Calculated properties

compound & space group & functional & result & lab value \\
\hline
scandium nickel germanide ScNi$_3$Ge$_2$ & P6$_3$/mmc & r2SCAN & energy above hull 40 meV/atom; cohesive energy 4.83 eV/atom; states at Fermi level 0.56 per eV per atom; unenhanced Sommerfeld coefficient 7.86 mJ/(mol K²); density 7.33 g/cm³ & - \\
Ba2PdGaAl6 & R-3m & r2SCAN & energy above hull 80 meV/atom; cohesive energy 3.65 eV/atom; states at Fermi level 0.27 per eV per atom; unenhanced Sommerfeld coefficient 6.5 mJ/(mol K²); density 4.29 g/cm³ & - \\
Cs2HgSnTe4 & #121 & PBEsol & entropy at 298.15 K 426.32 J/(mol K) & - \\
periclase (MgO) & - & r2SCAN & isochoric heat capacity (50 K) 0.8 J/(mol K); isochoric heat capacity (100 K) 7.8 J/(mol K); isochoric heat capacity (200 K) 26.4 J/(mol K); isochoric heat capacity (298 K) 36.6 J/(mol K); isochoric heat capacity (600 K) 46.0 J/(mol K); isochoric heat capacity (1000 K) 48.4 J/(mol K) & heat capacity 37.15 J/(mol K) (single crystal, 298 K, macrocrystal) \\
CaB$_3$F$_{12}$ & P6$_3$/m & r2SCAN & vibrational entropy (50 K) 54 J/(mol K); vibrational entropy (100 K) 138 J/(mol K); vibrational entropy (200 K) 272 J/(mol K); vibrational entropy (298 K) 376 J/(mol K); vibrational entropy (600 K) 603 J/(mol K); vibrational entropy (1000 K) 792 J/(mol K) & - \\
thulium osmium germanide Tm$_4$Os$_7$Ge$_6$ & Im-3m & r2SCAN & energy above hull 8 meV/atom; states at Fermi level 0.87 per eV per atom; unenhanced Sommerfeld coefficient 35.0 mJ/(mol K²); density 14.34 g/cm³; net moment without 4f moments 0.97 μB per formula unit; formation energy with spin-orbit coupling -0.522 eV/atom & - \\
NbAl$_{12}$ intermetallic & Im-3 & r2SCAN & energy above hull 84 meV/atom; cohesive energy 3.87 eV/atom; states at Fermi level 0.54 per eV per atom; unenhanced Sommerfeld coefficient 16.4 mJ/(mol K²); density 3.12 g/cm³ & - \\
chromium telluride Cr$_2$Te & Cmcm & PBEsol+DMFT & electronic heat capacity coefficient γ 10.134 mJ/(mol K²) & - \\